Calculated properties

formula & space group & system & theory & remark & result \\
\hline
V3OF11 & P21 & - & r2SCAN+U+rVV10 shifted to the HSE06 gap & - & long-wavelength limit of the optical refractive index n∞ 1.76; electronic part of the relative permittivity (εel) 3.10; real part of the complex refractive index at 589 nm 1.80; birefringence Δn at long wavelengths 0.138; birefringence at 589 nm 0.142; reciprocal dispersive power 25 \\
Cr₃BO₆ & Pnma & - & HSE & - & calculated smallest valence-to-conduction band separation at the same k-point 4.26 eV; D_calc 4.78 g/cc; energy relative to the most stable decomposition products 12 meV atom⁻¹ \\
ordered In₁.₅Ga₀.₅O₃ & R3̄ & oxygen vacancy defect, site 18f at 0.02 0.2 0.4, in the growth that favours it most & r2SCAN with HSE06 band edges & further charges may be stable & formation energy ΔEf with the Fermi level at the center of the bandgap -1.16 eV \\
Mo2N & I41/amd & - & r²SCAN & - & percentage change in lattice constant a for a volume change of 1% 0.29; percent expansion of the c axis for 1% volume expansion 0.43 \\